Calculated properties

Crystal & Space group & System & Method & Remark & Result \\
\hline
silver subfluoride (Ag2F) & P-3m1 & dilute Mg solute on Ag's site & r2SCAN meta-GGA & with a chemical potential of -0.2 eV for the replaced atom & impurity solution energy relative to its pure element -3.27 eV \\
W & #223 & dilute-limit Ag incorporation & r2SCAN meta-GGA & it replaces W & impurity solution energy relative to its pure element 2.22 eV; solute relaxation volume -0.8 Å³ per solute atom; vacancy–solute binding energy at the most strongly binding neighbor site 0.42 eV \\
La2Ni2In & #55 & dilute-limit Mn incorporation & r2SCAN meta-GGA & it replaces In; with a chemical potential of -1.18 eV for the replaced atom & impurity solution energy relative to its pure element 0.27 eV \\
β-Sn & - & dilute-limit Ga incorporation & r2SCAN meta-GGA & it replaces Sn & impurity solution energy relative to its pure element 0.20 eV; solute relaxation volume -9.5 Å³ per solute atom; vacancy–solute binding energy at the most strongly binding neighbor site -0.03 eV \\
Y8CoIn3 & P63mc & dilute Si solute & r2SCAN meta-GGA & it replaces Co; with a chemical potential of -0.69 eV for the replaced atom & impurity solution energy relative to its pure element -1.51 eV \\